First-principles data

B20 CoSi / DFT-PBEsol / ρ: 6.849 g cm⁻³ / ⟨d_NN⟩: 2.297 Å / lattice constant a: 4.386 Å / average distance from the Co site to its 4 nearest neighbors: 2.310 Å [experiment: density = 6.6 g/cm³ (cubic), a = 4.44 Å (FeSi type (B20))]
Li1 O4 Tl2 V1 (I-4) / DFT-r2SCAN / ρ: 6.94 g cm⁻³ / energy above the convex hull of competing phases: 46 meV per atom / E_coh: 4.65 eV per atom
beta-NaGaO2 / DFT-r2SCAN / ρ: 3.95 g cm⁻³ / energy above the convex hull of competing phases: -118 meV per atom / E_coh: 4.46 eV per atom [experiment: density = 3.91 g/cm³ (β-NaFeO2 type)]
C2 Hf3 N2 Sr1 (R-3m) / DFT-r2SCAN / ρ: 10.49 g cm⁻³ / energy above the convex hull of competing phases: 31 meV per atom / E_coh: 7.03 eV per atom / DOS at E_F: 0.10 per eV per atom